Crystal	Space group	Case	Functional	Result
C11H7ClFN3O	P-1	-	r²SCAN+rVV10	nearest neighbours (H–N) 1.02 Å; nearest neighbours (C–H) 1.08 Å; nearest neighbours (C–O) 1.23 Å; nearest neighbours (C–N) 1.32 Å; nearest neighbours (N–N) 1.32 Å; nearest neighbours (C–F) 1.35 Å
InRh4Y3	P4/mmm	-	r2SCAN	plasma frequency 3.34 eV; rms Fermi velocity 4.32 ×10⁵ m/s; resistivity times mean free path 22.0 ×10⁻¹⁶ Ω m²; lowest plasma frequency 3.11 eV; highest plasma frequency 3.78 eV; resistivity times mean free path along best axis 19.8 ×10⁻¹⁶ Ω m²
O6P2Pd	Pmna	at 600 K	r2SCAN	frequency below which heat is carried in 100 nm grains (50%) 90 cm-1; frequency below which heat is carried in 100 nm grains (90%) 321 cm-1
CuTe4Ti2	I41/amd	substitutional Sn impurity at the Ti site, 1 in 8	r2SCAN	density of states within about 0.4 eV of the Fermi level 0.481 states/eV per atom; spin polarisation near the Fermi level 45.75 %; net spin moment of the cell 2.513 μB; largest spin moment on one atom 0.738 μB
antimony oxybromide (SbOBr)	P4/nmm	+1.5% biaxial strain in the (001) plane	rev-vdW-DF2	mean electron mass 0.39 electron masses
La3O7	C2/m	-	r2SCAN	density 5.36 g/cm³; energy above competing phases 64 meV/atom; cohesive energy 5.93 eV/atom
Ga4MnTi	P4/mmm	-	r2SCAN	mean Bader charge (Ti) 1.19 e; mean Bader charge (Mn) -0.05 e; mean Bader charge (Ga) -0.28 e
At2Ba2HgO2	C2/m	-	HSE06	theoretical least direct gap 3.80 eV; theoretical band gap with spin-orbit coupling 2.75 eV; theoretical least direct gap with spin-orbit coupling 2.96 eV